Ir3Ni2Rh (space group C2/c) by DFT (r2SCAN) -> resistivity times mean free path along worst axis 13.6 ×10⁻¹⁶ Ω m², spin polarisation of current -15 %
CdS (space group P63mc), Co dopant on a Cd site, Wyckoff position 2b at (1/3, 2/3, 0.17), growth conditions that minimize the defect formation energy by r2SCAN+rVV10 with HSE06 band edges (remark: further charges may be stable) -> formation energy with Fermi level at valence band top (charge +3) 0.83 eV, formation energy with Fermi level at valence band top (charge +1) -0.05 eV, formation energy with Fermi level at valence band top (charge 0) 0.18 eV, formation energy with Fermi level at valence band top (charge -1) 2.77 eV
CuInP4 (space group F222), (311) surface by DFT (r2SCAN) -> surface energy 0.62 J/m2
FeHf2Ru (space group P4/mmm) by DFT (r2SCAN) -> sizes of spin moments (with spin-orbit coupling, Fe) 1.13 μB